LaLuAl2O6 (P-3m1) was studied in PET-OMat-S (machine-learned potential), where its unit-cell volume equals 125.3 Å³ and its number of formula units Z equals 1.

Within PBEsol, Al<sub>2</sub>SnTe<sub>4</sub> (R-3m, no. 166) is found to have a unit-cell volume (hexagonal axes, Z = 3) of 683.5 Å³.

Within r2SCAN, Li2UMo2O10 (P-1) is found to have a unit-cell volume (15 atoms) of 228.0 Å³.

Within r2SCAN, NaCl-type zirconium monoarsenide is found to have a unit-cell volume (Z = 4) of 162.8 Å³ and a volume per atom of 20.35 Å³.

Within PBE, Ni<sub>4</sub>Al<sub>4</sub>SnGe (P3m1, no. 156) is found to have a unit-cell volume (10 atoms) of 145.7 Å³.

chromium ferrite (Imma, no. 74) was studied in MACE-MPA-0 (machine-learned potential), where its unit-cell volume (Z = 4) equals 319.7 Å³.

Within BEEF-vdW, Ba<sub>2</sub>TiPdO<sub>6</sub> (Fm-3m, no. 225) is found to have a unit-cell volume (Z = 4) of 533.7 Å³ and a volume per atom of 13.34 Å³.

Within HSE06, SrAu<sub>2</sub>GeO<sub>4</sub> (I222, no. 23) is found to have a unit-cell volume of 271.7 Å³ and a number of atoms in the cell of 16.

alpha-zinc(II) chloride was studied in MACE-MPA-0 (machine-learned potential), where its unit-cell volume equals 356.5 Å³, its number of atoms in the cell equals 12 and its volume per atom equals 29.71 Å³.

SrAuTeF (Cmme, no. 67) was studied in r²SCAN+rVV10, where its unit-cell volume (Z = 4) equals 371.2 Å³.

Within r2SCAN, ZnCd<sub>4</sub>SeS<sub>4</sub> (P1, no. 1) is found to have a unit-cell volume of 247.8 Å³, a number of atoms in the cell of 10 and a volume per atom of 24.78 Å³.

Within rVV10, C<sub>4</sub>H<sub>6</sub>O<sub>2</sub> (P2<sub>1</sub>/c, no. 14) is found to have a unit-cell volume (48 atoms) of 429.2 Å³.

praseodymium tribromide (P6<sub>3</sub>/m, no. 176) was studied in r²SCAN+rVV10, where its unit-cell volume (8 atoms) equals 242.1 Å³ and its volume per atom equals 30.26 Å³.

Cs<sub>6</sub>Au<sub>2</sub>I<sub>3</sub>Br (C2, no. 5) was studied in PBEsol, where its unit-cell volume (24 atoms) equals 1218 Å³.

PdNiSn<sub>2</sub> (P-3m1, no. 164) was studied in r2SCAN, where its unit-cell volume equals 74.10 Å³ and its number of atoms in the cell equals 4.

Within PBE+D3(BJ), SnSTe (P3m1, no. 156) is found to have a unit-cell volume (12 atoms) of 313.4 Å³ and a volume per atom of 26.12 Å³.

Within r²SCAN+rVV10, Tl<sub>2</sub>PdBr<sub>3</sub>F (Amm2, no. 38) is found to have a unit-cell volume (14 atoms) of 393.4 Å³ and a volume per atom of 28.10 Å³.

ScNb<sub>2</sub>MoC<sub>3</sub>H (R3m, no. 160) was studied in PBEsol, where its unit-cell volume (hexagonal axes) equals 258.5 Å³ and its number of formula units Z equals 3.

Within SevenNet-0 (machine-learned potential), CeRh<sub>3</sub>B (Pm-3m, no. 221) is found to have a unit-cell volume of 76.47 Å³ and a number of formula units Z of 1.

Within PET-OMAD-S (machine-learned potential), Ir<sub>3</sub>RhAl<sub>4</sub> (Im-3m, no. 229) is found to have a unit-cell volume of 212.7 Å³, a number of formula units Z of 2 and a volume per atom of 13.29 Å³.

Within PET-MAD-S 1.6 (machine-learned potential), Sr2Mg2Ag4AlIn3 (Cm) is found to have a unit-cell volume of 578.1 Å³, a number of formula units Z of 2 and a volume per atom of 24.09 Å³.

Within PET-OMat-S (machine-learned potential), CaGaAlS<sub>4</sub> (Cmcm, no. 63) is found to have a unit-cell volume (Z = 4) of 652.1 Å³.

Within SCAN+rVV10, LaAuAl5 (P4/mmm) is found to have a unit-cell volume of 138.0 Å³, a number of atoms in the cell of 7 and a volume per atom of 19.71 Å³.

Within r²SCAN+rVV10, Ba2SrAl2As4 (C2/m) is found to have a unit-cell volume (Z = 2) of 502.6 Å³.